First-principles data

Formula, Symmetry, System, Method, Remark, Result, experiment
Ba2YNbO6, Fm-3m, holes, HSE06 with spin–orbit coupling, -, Seebeck coefficient at 300 K (doping 1e+18 per cm³) 742 μV/K; Seebeck coefficient at 300 K (doping 1e+19 per cm³) 544 μV/K; Seebeck coefficient at 300 K (doping 1e+20 per cm³) 347 μV/K; Seebeck coefficient at 300 K (doping 1e+21 per cm³) 161 μV/K, -
InGa2AlS6, "C2/c, No. 15", hole carriers, HSE06 with spin–orbit coupling, -, Seebeck coefficient at 600 K (doping 1e+18 per cm³) 723 μV/K; Seebeck coefficient at 600 K (doping 1e+19 per cm³) 524 μV/K; Seebeck coefficient at 600 K (doping 1e+20 per cm³) 326 μV/K; Seebeck coefficient at 600 K (doping 1e+21 per cm³) 129 μV/K, -
La5Au4In, "P4/mmm, No. 123", -, DFT-r2SCAN, -, bulk modulus 67 GPa, -
X2-lutetium orthosilicate, "C2/c, No. 15", -, DFT-r2SCAN, -, energy above hull 0.0 meV/atom; cohesive energy 7.06 eV/atom; density 7.42 g/cm³, "density 7.4 g/cm³ (298 K, Ce-activated)"
ZnSeO3, Pnma, -, DFT-HSE06, -, computed band gap 5.18 eV, -
"P-3m1 CaMg2As2(0001) on C2/c GdNbO4(22-1), fit 2", -, -, r2SCAN+rVV10, -, work of separation 0.942 J/m²; shortest distance across 1.88 Å; interface dipole -0.191 eV, -
Ni5AlSe2, "I4/mmm, No. 139", ε_biax = +2.25% in the (001) plane, HSE06+D3(BJ), -, density of states within about 0.2 eV of the Fermi level 0.286 states/eV per atom, -
CaAlO(BO3), Ccc2, Mg on Al's site, r2SCAN with HSE06 band edges, further charges may be stable, unpaired electrons (charge 0) 1; unpaired electrons (charge -1) 0.00, -
Mg2ZnAs2, P3m1, "-2.25% biaxial strain in the (0001) plane, other dimensions held", PET-MAD-S 1.6 (machine-learned potential), -, "energy relative to the unstrained cell 11.36 meV/atom; mean in-plane stress, positive in tension -4.228 GPa", -
In2SnBr6, P21/c, -, r2SCAN+rVV10, -, volume 35.7 Å³/atom, -
BaSc2O4, "C2/c, No. 15", -, GW (G₀W₀@r2SCAN), -, computed band gap 6.42 eV, -
dysprosium orthoniobate (DyNbO4), "I41/a, No. 88", "substitutional F impurity at the O site, in the growth limit that most favours this defect", r2SCAN with HSE06 band edges, -, formation energy with Fermi level at valence band top (charge +1) -3.05 eV; formation energy with Fermi level at valence band top (charge 0) 1.07 eV; formation energy with Fermi level at valence band top (charge -1) 6.52 eV, -
YFe2SiP, "I4mm, No. 107", -, DFT-r2SCAN, -, nearest neighbours (Fe–P) 2.28 Å; nearest neighbours (Fe–Si) 2.31 Å; nearest neighbours (Y–P) 3.00 Å, -
B5NAs2Sb2, "R3m, No. 160", -, MACE-MPA-0 (machine-learned potential), without LO-TO splitting, top optical phonon 850 cm-1, -
Au3In2, "P-3m1, No. 164", -, SG4, -, density of states within about 0.2 eV of the Fermi level 0.263 states/eV per atom, -
Sr3ScP3, "Pnma, No. 62", for T = 600 K, r2SCAN+rVV10, -, cubic forces at classical thermal displacements percent of harmonic 25; four phonon percent of heat carrying phonons scattering 12; tunnelling percent of conductivity 21, -